Compound, Symmetry, Method, Result
LaPa3N6, "P2_1/m, No. 11", DFT (r2SCAN), me* (DOS) 1.5 mₑ; CB effective density of states at 300 K 4.4e+19 cm⁻³; energy offset of the second conduction band from the first 0.58 eV; mh 1.3 mₑ; hole density-of-states effective mass 2.4 mₑ; valence band effective density of states Nv at 300 K 9.2e+19 cm⁻³
Na4CaH6, "Cmcm, No. 63", DFT (r2SCAN), me* (DOS) 0.85 mₑ; CB effective density of states at 300 K 2e+19 cm⁻³; energy offset of the second conduction band from the first 0.00 eV; mh 2.9 mₑ; hole density-of-states effective mass 6.6 mₑ; valence band effective density of states Nv at 300 K 4.3e+20 cm⁻³
Ag2HgSiTe3Se, "Cm, No. 8", r2SCAN+rVV10, me* (DOS) 0.22 mₑ; CB effective density of states at 300 K 2.6e+18 cm⁻³; energy offset of the second conduction band from the first 1.03 eV; mh 0.33 mₑ; hole density-of-states effective mass 0.55 mₑ; valence band effective density of states Nv at 300 K 1e+19 cm⁻³
BaCeAcN3, P21/m, DFT (r2SCAN), me* (DOS) 7.6 mₑ; CB effective density of states at 300 K 5.3e+20 cm⁻³; energy offset of the second conduction band from the first 0.00 eV; mh 0.82 mₑ; hole density-of-states effective mass 0.96 mₑ; valence band effective density of states Nv at 300 K 2.4e+19 cm⁻³
TlAgTcBr6, "P312, No. 149", r2SCAN+rVV10, me* (DOS) 5.8 mₑ; CB effective density of states at 300 K 3.5e+20 cm⁻³; gap to the next-higher conduction band in the same spin channel 0.01 eV; mh 1.4 mₑ; hole density-of-states effective mass 1.9 mₑ; valence band effective density of states Nv at 300 K 6.4e+19 cm⁻³
BaTaNbS6, P3, r2SCAN+rVV10, me* (DOS) 3.3 mₑ; CB effective density of states at 300 K 1.5e+20 cm⁻³; energy offset of the second conduction band from the first 0.22 eV; mh 1.3 mₑ; hole density-of-states effective mass 2.5 mₑ; valence band effective density of states Nv at 300 K 1e+20 cm⁻³
C10H12O8, "P-1, No. 2", r2SCAN+rVV10, me* (DOS) 9.2 mₑ; CB effective density of states at 300 K 7e+20 cm⁻³; energy offset of the second conduction band from the first 2.11 eV; mh 9.8 mₑ; hole density-of-states effective mass 8.8 mₑ; valence band effective density of states Nv at 300 K 6.6e+20 cm⁻³
CsK(H6TeO6)(SO4), "P2_1/c, No. 14", DFT (r2SCAN), me* (DOS) 0.98 mₑ; CB effective density of states at 300 K 2.4e+19 cm⁻³; energy offset of the second conduction band from the first 0.24 eV; hole density-of-states effective mass 34 mₑ; valence band effective density of states Nv at 300 K 4.9e+21 cm⁻³; energy separation between the two highest valence bands 0.00 eV